RaLaNiRuO<sub>6</sub> (I-4, #82) by r2SCAN+U shifted to the HSE06 gap -> n(E ⊥ c) at 589 nm 2.62, n<sub>c</sub>(589 nm) 2.63
HfS<sub>2</sub>/MoSe<sub>2</sub> van der Waals heterostructure by r2SCAN+rVV10 with HSE06 band edges -> conduction-band offset (HfS<sub>2</sub> minus MoSe<sub>2</sub>) -1.02 eV
AgBiCo2F8 (Cmmm) by r2SCAN+U -> m<sub>e</sub>*[010] 0.89 m0, m<sub>e</sub>*[001] 1.2 m0, a-axis electron effective mass 1.6 m0
Ce<sub>2</sub>EuSi<sub>2</sub>S<sub>8</sub> (Cc, #9) by r2SCAN meta-GGA -> width of the fully spin-polarized energy window below the VBM 2.19 eV, opposite-spin CBM relative to the overall CBM 0.81 eV
La<sub>6</sub>Au<sub>2</sub>O (P2<sub>1</sub>/c, #14) by r2SCAN meta-GGA -> heat of formation -1.07 eV/atom
C<sub>22</sub>H<sub>36</sub>CuN<sub>6</sub>O<sub>12</sub> (P-1, #2) by r2SCAN+rVV10 shifted to the HSE06 gap -> long-wavelength refractive index 1.64, high-frequency relative permittivity 2.68, refractive index n (λ = 589 nm) 1.66, static electronic birefringence 0.244, double refraction for 589 nm light 0.263, reciprocal dispersive power 44
Mg4InPTe4 (Cmc21), start: r²SCAN by GW (G₀W₀@r2SCAN) -> computed band-gap energy 3.31 eV
γ′-tetracobalt nitride, 8 GPa by PET-OMat-S (machine-learned potential) -> V/N 9.9 Å^3/atom
CaMg<sub>3</sub>SnN<sub>4</sub> (Cm, #8) by DFT (PBEsol) -> lowest optical-branch frequency at the BZ center (negative for an imaginary mode) 59.36 1/cm
Ta2NiRh5 (Pbam) by r2SCAN meta-GGA -> bulk elastic modulus 276 GPa
Mo (110)/MoSSe monolayer (Se side down) contact by r2SCAN+rVV10 -> work of separation without relaxation 1.591 J m⁻², interlayer spacing at the contact 2.494 angstrom, contact work function 4.674 eV, E<sub>vac</sub>(with sheet) − E<sub>vac</sub>(without sheet) 0.498 eV
D03 Fe<sub>3</sub>Ga (Fm-3m, #225) by r2SCAN meta-GGA -> mean atoms-in-molecules (AIM) basin volume for Fe 11.9 Å^3, mean atoms-in-molecules (AIM) basin volume for Ga 13.0 Å^3